First-principles data

* NiSi2 (space group Fm-3m): r2SCAN meta-GGA lowest optical phonon at the zone centre (negative if imaginary) 317.3 cm⁻¹, electron-phonon coupling constant λ 0.275, electrons' mean free path at 300 K 13.96 nm
* Ba2SrBiO6 (space group R-3): r2SCAN meta-GGA quadrupole coupling size (Sr) 27.6 MHz, highest NQR line (Sr) 4.59 MHz, field gradient Vzz (Bi) 0.28 ×10²¹ V/m², field gradient's asymmetry (Bi) 0.00, quadrupole coupling size (Bi) 2.84 MHz, highest NQR line (Bi) 0.473 MHz
* FeRhIr2 (space group C2/m): r2SCAN meta-GGA computed band gap 0.0 eV
* Ba2NH (space group R-3m), C-for-N substitution (C_N): r²SCAN with HSE06 band edges unpaired electrons (charge +2) 1, unpaired electrons (charge +1) 2, unpaired electrons (charge 0) 1
* NaLiTe (space group Pnma): r²SCAN+rVV10 mean phonon frequency (Na) 137 cm-1, mean phonon frequency (Li) 293 cm-1, mean phonon frequency (Te) 83 cm-1
* Sc2TiFe5Co (space group P-3m1): r2SCAN meta-GGA magnetic moment 1.1 μB per atom
* CrVO4-type InPO4 (space group Cmcm), S on O's site, site 8g at 0.24 0.47 0.25: r²SCAN with HSE06 band edges zero phonon line (electron capture at charge +1) 3.53 eV, relaxation energy (electron capture at charge +1) 1.02 eV, mean phonon energy (electron capture at charge +1) 65 meV, lower bound on the Huang Rhys factor (electron capture at charge +1) 15.8, classical barrier to nonradiative capture (electron capture at charge +1) 1.54 eV, emission peak if radiative (electron capture at charge +1) 2.51 eV
* NiPaIrO6 (space group P42nm): r²SCAN+U magnetic moment 0.0 μB per atom
* ordered In0.25Ga0.75Sb0.25As0.75 (space group Amm2): GGA-PBEsol (remark: without LO-TO splitting) highest zone-center phonon 249 cm⁻¹
* Ba2PuSbO6 (space group C2/m): r²SCAN+U quadrupole coupling size (Sb) 18.2 MHz, highest NQR line (Sb) 5.40 MHz
* YHfSn (space group I4/mmm): r2SCAN meta-GGA largest atomic moment 0.59 μB, magnetisation 0.22 T, size of the spin polarisation at Fermi level 2 %, lead of parallel spins over the best other order 10 meV per magnetic atom
* LaCoSi (space group P4/nmm), using the YCoSi cell parameters: PBEsol+DMFT computed band gap 0.0 eV
* Sr2PtP2 (space group Immm): r²SCAN+rVV10 density 6.31 g/cm³, cohesive energy 4.63 eV/atom, states at Fermi level 0.049 per eV per atom
* Cs2PuI2Br4 (space group C2/m): r²SCAN+U band centre from the valence band top (filled shells, I 5p) -0.84 eV, electrons per atom (filled shells, Br 4p) 5.4, band centre from the valence band top (filled shells, Br 4p) -1.50 eV
* Cs3TlSb2 (space group Ibam): r²SCAN+rVV10 volume 47 Å³ per atom
* Fr2GeSe4 (space group C2/m): r²SCAN+rVV10 volume 37 Å³ per atom
* chalcopyrite ZnGeP2 (space group I-42d), P vacancy (V_P): HSE06 hybrid DFT transition level above valence band (+1/0) 0.51 eV, transition level below conduction band (+1/0) 1.38 eV, transition level above valence band (0/-1) 0.89 eV, transition level below conduction band (0/-1) 1.00 eV
* RbFeCl3·2H2O (space group Pcca): r²SCAN+U (remark: elastically unstable) density 2.70 g/cm³
* TaNb6Ge (space group R-3m): r2SCAN meta-GGA resistivity times mean free path along worst axis 12.7 ×10⁻¹⁶ Ω m²
* Li2MnBr6 (space group P-31m): r²SCAN+U+rVV10 other spins edge below the valence band top 0.10 eV, other spins edge above the conduction band bottom 2.25 eV
* 2H-WSe2: r²SCAN+rVV10 rms displacement along one axis at 0 K (W) 0.027 Å, rms displacement along one axis at 0 K (Se) 0.036 Å
* Mn2Sb2O7 (space group Fd-3m): r²SCAN+U shifted to the HSE06 gap direct absorption at 589 nm 0.13 per μm, efficiency of an ideal solar cell 0.5 μm thick by direct absorption 6.5 %
* cubic GeTe(111)/trigonal CaZn2As2(0001) interface: r²SCAN+rVV10 work of separation 0.606 J/m², shortest distance across 2.47 Å, interface dipole -0.360 eV
* Ti3W5 (space group Im-3m): r2SCAN meta-GGA density 13.96 g/cm³, mean distance to the nearest neighbour 2.738 Å, lattice constant a 6.324 Å, mean distance from the Ti site to its 8 nearest neighbours 2.738 Å